RaBeSiS$_{4}$ (I222, #23) was studied in r2SCAN meta-GGA, where its shear modulus equals 19 GPa and its Young's modulus equals 49 GPa.
Within r2SCAN meta-GGA, VNi2Ga on GaN(10-10) is found to have an interface energy of 1.56 J/m².
Within r2SCAN meta-GGA, WRe$_{6}$Ru (P-6m2, #187) is found to have a volume of 15 Å³/atom.
HfZrS$_{3}$Te (P3m1, #156) (-0.75% isotropic strain within the (0001) plane) was studied in r2SCAN+D3(BJ), where its lattice constant a equals 3.698 Å, its lattice constant c equals 12.27 Å, its density equals 5.640 g/cm³, its mean distance to the nearest neighbour equals 2.602 Å, its shortest distance from S to its first shell of neighbours equals 2.515 Å and its longest distance from S to its first shell of neighbours equals 2.573 Å.
Within r2SCAN+rVV10, a tetragonal MoSi$_{2}$(001)/cubic CaO(100) stack is found to have a shortest distance across of 1.71 Å and an interface dipole of 2.70 eV.
Ba$_{2}$Sn$_{3}$Sb (Fmmm, #69) was studied in r2SCAN meta-GGA, where its interband ε2 (3 eV) equals 9.9 and its interband ε2 (5 eV) equals 6.5.
Ca$_{6}$Se$_{5}$ (C2/m, #12) was studied in r2SCAN+rVV10, where its mean on site force constant (Ca) equals 74 N/m and its mean on site force constant (Se) equals 86 N/m.
Within r2SCAN meta-GGA, SrCa$_{2}$Cu$_{9}$ (R-3m, #166) is found to have an interband ε2 (0.5 eV) of 112, an interband ε2 (0.75 eV) of 73, an interband ε2 (1 eV) of 33, an interband ε2 (1.25 eV) of 26, an interband ε2 (1.5 eV) of 14 and an interband ε2 (2 eV) of 8.0.